We ran DFT-r2SCAN on tetragonal In4CuRh3 (I4/mmm, No. 139) and found that its permittivity at 633 nm (ε1) is -2.1 and its permittivity at 633 nm (ε2) is 11. When trigonal SiO2 (01-11) deposited on Ti (10-10) is calculated with r2SCAN+rVV10 (remark: this method missed its lab check), the static permittivity of the film's bulk crystal along the normal is 4.59 and the electronic permittivity of the film's bulk crystal along the normal is 2.44.